First-principles data

Q: What does r2SCAN+rVV10 with HSE06 band edges give for Fd-3m ZnAl2O4(110) on F-43m GaN(110)?
A: The valence offset (film less substrate) is -1.51 eV and the conduction offset (film less substrate) is 1.52 eV.